Computed values

crystal & symmetry & case & theory & remark & result \\
\hline
trigonal MgCaBaF$_{6}$ & P-31c, no. 163 & - & r²SCAN & - & F-site V$_{zz}$ 2.07 ×10²¹ V/m²; electric field gradient asymmetry η at the fluorine nucleus 0.64 \\
klebelsbergite (Sb$_{4}$O$_{10}$SH$_{2}$) & - & $\mathrm{V_{O}}$, site 4a at 0.12 0.49 0.59, in equilibrium with the phases into which the crystal would decompose & r2SCAN with HSE06 band edges & further charges may be stable & defect formation energy of the +2 charge state for E$_{F}$ at the valence band edge -2.09 eV; defect formation energy of the +1 charge state for E$_{F}$ at the valence band edge 0.24 eV; defect formation energy of the 0 charge state for E$_{F}$ at the valence band edge 2.23 eV; defect formation energy of the -1 charge state for E$_{F}$ at the valence band edge 5.44 eV; defect formation energy of the -2 charge state for E$_{F}$ at the valence band edge 8.32 eV \\